Computed values

PBE+U gives lanthanum gadolinium tungsten nitride (LaGdW₂N₆) (No. 38) a cell volume V of 266.4 Å³ and a number of formula units Z of 2.
WC gives ordered Mg₀.₂₅Cd₀.₇₅O (No. 65) a unit-cell volume (16 atoms) of 196.3 Å³.
PBEsol gives strontium indium hydride (SrIn₂H₂) (No. 164) a unit-cell volume of 93.76 Å³, a number of formula units Z of 1 and a volume per atom of 18.75 Å³.
LDA gives PbAtI (No. 8) a unit cell volume of 968.5 Å³, a number of formula units Z of 8 and a volume per atom of 40.36 Å³.
PBE gives ZrMo (Pm-3m) a unit cell volume (Z = 1) of 37.21 Å³.
PBEsol gives VCo5Al2 (R-3m) (remark: doubtful) a unit cell volume (hexagonal axes) of 268.5 Å³, a number of atoms in the cell of 24 and a volume per atom of 11.19 Å³.
PET-OMat-S+D3(BJ) (machine-learned potential) predicts that MgAu2SiTe4 (I-42m) has a cell volume (16 atoms) of 480.4 Å³.
PBEsol gives Sc5BN6 (P3m1) a unit cell volume of 154.2 Å³, a number of formula units Z of 1 and a volume per atom of 12.85 Å³.